We ran GFN1-xTB (tight binding) on InGaAsP3 in P3m1 and found that its lowest zone-center optical phonon frequency (negative if imaginary) is 54.12 cm⁻¹.
When rhombohedral elemental antimony ((0001) biaxial strain, ε<sub>∥</sub> = +2%, ε<sub>⊥</sub> = 0) is calculated with SevenNet-0 (machine-learned potential), the lowest zone-center optical phonon frequency (negative if imaginary) is 90.11 cm⁻¹.
We ran LDA on cubic VZn<sub>3</sub> in Pm-3m (under 4 GPa pressure) and found that its lowest zone-center optical phonon frequency (negative if imaginary) is 171.1 cm⁻¹.
We ran r2SCAN on trigonal RuAgCu<sub>2</sub> in P3m1 and found that its lowest zone-center optical phonon frequency (negative if imaginary) is 60.35 cm⁻¹.